DFT results

## BN2V (R3m)
r2SCAN results
magnetic moment per atom: 0.00 Bohr magnetons per atom

## K2FeF5 (P4/mmm)
r2SCAN+U results
magnetic moment per atom: 0.00 Bohr magnetons per atom

## LiP (Pna21)
r2SCAN results
magnetic moment per atom: 0.00 Bohr magnetons per atom

## layered antiperovskite Li7O2Br3 (I4/mmm)
r2SCAN+rVV10 results
magnetic moment per atom: 0.00 Bohr magnetons per atom

## lithium nickel silicide Li2Ni7Si3 (I4/mmm)
r2SCAN results
magnetic moment per atom: 0.05 Bohr magnetons per atom

## sodium lithium arsenide NaLi2As (P63/mmc)
r2SCAN results
magnetic moment per atom: 0.00 Bohr magnetons per atom

## InGa2AsP2 (Imm2)
HSE06 results
magnetic moment per atom: 0.00 Bohr magnetons per atom

## Ag3BiBr2S2 (R-3m)
r2SCAN+rVV10 results
magnetic moment per atom: 0.00 Bohr magnetons per atom

## intermetallic LaZnSn (P63mc)
r2SCAN results
magnetic moment per atom: 0.00 Bohr magnetons per atom

## Th2SnN2Br (P4/nmm)
r2SCAN results
magnetic moment per atom: 0.00 Bohr magnetons per atom

## H2S2Sr (R-3m)
r2SCAN results
magnetic moment per atom: 0.00 Bohr magnetons per atom

## V2(BO3)(CO3) (P2/c)
r2SCAN results
magnetic moment per atom: 0.50 Bohr magnetons per atom